* cubic MnPtAs in F4̄3m, No. 216: DFT (r2SCAN) unit-cell volume (Z = 4) 214.9 Å³
* trigonal SiC in P3m1, No. 156: GFN1-xTB (tight binding) cell volume V (Z = 4) 97.38 Å³
* hexagonal GdZnGe in P6₃/mmc, No. 194: DFT (r2SCAN) volume of the unit cell (12 atoms) 247.3 Å³
* tetragonal BaSr₂Mg₃ in P4/mmm, No. 123: DFT (r2SCAN) unit cell volume 231.2 Å³, number of formula units Z 1
* orthorhombic Ta₅NbCd₄ in Cmmm, No. 65: DFT (r2SCAN) conventional cell volume 384.0 Å³, number of formula units Z 2, volume per atom 19.20 Å³
* Ca3Ga4O9 in Cmm2: hybrid DFT (HSE06) volume of the conventional unit cell 1288 Å³, number of atoms in the cell 96, volume per atom 13.42 Å³
* tetragonal HfW in P4/nmm, No. 129: DFT-PBEsol volume of the conventional unit cell (4 atoms) 72.84 Å³
* orthorhombic Ca₃SiO in Imma, No. 74: r²SCAN+D4 cell volume V 411.8 Å³, number of formula units Z 4
* cubic Cs₂AgRhCl₆ in Fm3̄m, No. 225: DFT (LDA) unit cell volume 951.0 Å³, number of formula units Z 4
* tetragonal BaNiSnTe₄ in I4̄, No. 82: DFT-PBE volume of the conventional unit cell 450.6 Å³, number of formula units Z 2
* monoclinic Na₄AuI₂Cl in P2/m, No. 10: DFT-PBEsol unit cell volume 227.1 Å³, number of atoms in the cell 8, volume per atom 28.39 Å³
* cubic AgI in Fm3̄m, No. 225: AM05 unit cell volume 217.5 Å³, number of atoms in the cell 8
* tetragonal SnPbSeTe in P4/nmm, No. 129: DFT-PBEsol unit-cell volume 237.3 Å³, number of formula units Z 2, volume per atom 29.67 Å³
* zinc-blende ZnS in F-43m: MACE-MPA-0 (machine-learned potential) volume of the unit cell (8 atoms) 161.7 Å³, volume per atom 20.21 Å³
* Ag3Co3Al2 in Pm: DFT-PBEsol volume of the conventional unit cell (Z = 1) 109.4 Å³, volume per atom 13.67 Å³
* trigonal Sn₃C₂Si in P3m1, No. 156: DFT-PBEsol cell volume V (6 atoms) 110.0 Å³
* orthorhombic Na₂ZnSn₂S₆ in Fdd2, No. 43: B3LYP conventional cell volume 2425 Å³, number of atoms in the cell 88
* cubic Mg₂LiAg in Fm3̄m, No. 225: BEEF-vdW cell volume 303.0 Å³, number of formula units Z 4, volume per atom 18.94 Å³
* cubic Co in Fd3̄m, No. 227: DFT-PBE cell volume V 276.2 Å³, number of atoms in the cell 24
* triclinic Eu₂FeN₃ in P1̄, No. 2: DFT (r2SCAN) volume of the unit cell 168.7 Å³, number of formula units Z 2
* hexagonal Zr₅BBi₃ in P6₃/mcm, No. 193: DFT (r2SCAN) unit cell volume (18 atoms) 383.2 Å³
* orthorhombic SnSi₂Ge₃ in Imm2, No. 44: GFN1-xTB (tight binding) unit cell volume 293.2 Å³, number of atoms in the cell 12
* orthorhombic Ag₅PSe₄Cl₂ in Amm2, No. 38: DFT (r2SCAN) conventional cell volume 566.2 Å³, number of atoms in the cell 24
* orthorhombic Sb₂TeS₂ in Pnma, No. 62: r²SCAN+D4 cell volume (20 atoms) 557.0 Å³